First-principles data

Q: What does AM05 give for Si₃Ge₇ (space group R3m, No. 160) (+2% biaxial strain in the (0001) plane)?
A: The average volume per atom is 22.9 Å^3/atom.

Task: estimate the r2SCAN+U result for Li₃UO₄ (space group I4/mmm, No. 139).
Answer: root-mean-square displacement of Li along one axis at 0 K 0.096 Å, root-mean-square displacement of U along one axis at 0 K 0.026 Å and root-mean-square displacement of O along one axis at 0 K 0.062 Å

Q: What does MS-B86bl give for Ba₂IrO₄ (space group I4/mmm, No. 139) (+1% biaxial strain in the (001) plane)?
A: The average volume per atom is 15.8 Å^3/atom.

Task: estimate the DFT (r2SCAN) result for zinc-blende BePo (space group F4̄3m, No. 216) (at 300 K).
Answer: third- to second-order force ratio F3/F2 in percent at classical thermal displacements 18, four-phonon scattering as a percentage of all scattering of heat-carrying phonons 12 and percent of lattice heat conduction due to interband phonon tunneling 0.00

Q: What does r2SCAN+U give for Sr(VO)₂(PO₄)₂ (space group Fdd2, No. 43)?
A: The ΔE_hull is 0.0 meV per atom and the density is 3.96 g/cm^3.

Q: What does r2SCAN+U give for Co₂Fe₃Cr(PO₄)₆ (space group R3, No. 146)?
A: The average electron effective mass is 14.00 m_0.

Task: estimate the DFT (r2SCAN) result for Sr₂Zn₅Sn₃ (space group P4mm, No. 99).
Answer: occupation n_3d per Zn atom 10, DOS-weighted average of E − EF over occupied Zn 3d states -7.59 eV, occupation n_5s per Sn atom 1.7, DOS-weighted average of E − EF over occupied Sn 5s states -7.67 eV, occupation n_5p per Sn atom 3.9 and DOS-weighted average of E − EF over occupied Sn 5p states -2.65 eV

Q: What does hybrid DFT (HSE06) give for SrSiS₃ (space group P2₁/c, No. 14)?
A: The computed minimum direct band gap is 4.30 eV and the computed electronic band gap Eg with SOC included is 4.16 eV.

Q: What does DFT (r2SCAN) give for amorphous Ni₀.₅₉Al₀.₂₂Nb₀.₁₂W₀.₀₇ (remark: a learned potential made the glass; some cells are partly ordered)?
A: The resistivity ρ at 300 K (Kubo-Greenwood) is 158 μΩ cm.

Task: estimate the PET-OMat-S (machine-learned potential) result for NaLiNb₂Se₄ (space group P3̄m1, No. 164).
Answer: frequency of the lowest Γ-point optical mode (negative values denote imaginary frequencies) 41.00 cm-1

Task: estimate the DFT (r2SCAN) result for LaIrO₃ (space group Pnma, No. 62).
Answer: degree of elongation of the equilibrium particle shape 1.09, flatness of the minimum-surface-energy crystal shape 1.052 and area-weighted mean surface energy from the Wulff construction 1.52 J m-2

Task: estimate the Stillinger-Weber (force field) result for HgZn₂SeTe₂ (space group Imm2, No. 44) (+1% uniaxial strain along [010]) (remark: without LO-TO splitting).
Answer: maximum zone-center phonon frequency (no LO-TO splitting) 300 cm-1

Q: What does DFT (r2SCAN) give for Sr₂LaPd (space group P4/nmm, No. 129)?
A: The bare plasma frequency ωpl is 2.33 eV, the root-mean-square Fermi velocity is 3.62 ×10⁵ m/s, the minimum unscreened plasma frequency is 0.90 eV and the plasma frequency along the direction where it is highest is 2.78 eV.

Task: estimate the DFT (r2SCAN) result for Ca₂RhGa₃ (space group P6₃/mmc, No. 194).
Answer: elastic stiffness constant C11 125 GPa, elastic stiffness constant C12 41.0 GPa, elastic stiffness constant C13 47.7 GPa, elastic stiffness constant C33 182 GPa and elastic stiffness constant C44 58.6 GPa

Q: What does MS0 give for BaAg₂Sb₂(110) (space group P4/nmm, No. 129) (4.8 Å film) (remark: doubtful: it includes the strain energy of another functional's geometry)?
A: The γ_surf is 0.58 J m-2.

Q: What does r2SCAN+rVV10 give for AlPSe2S2 (space group P222) (remark: has imaginary modes)?
A: The minimum phonon frequency (negative if imaginary) is -15 cm-1, the phonon cut-off frequency ν_max is 591 cm-1 and the ωLO,max at Γ is 591 cm-1.